{"compound": "Hf3TaV2", "space_group": "P4mm", "method": "DFT-r2SCAN", "cell volume V [Å³]": 111.4, "number of atoms in the cell": 6, "volume per atom [Å³]": 18.57}
{"compound": "Y6AsO12", "space_group": "R-3", "method": "DFT-r2SCAN", "volume of the conventional unit cell (hexagonal axes) [Å³]": 746.1, "number of formula units Z": 3}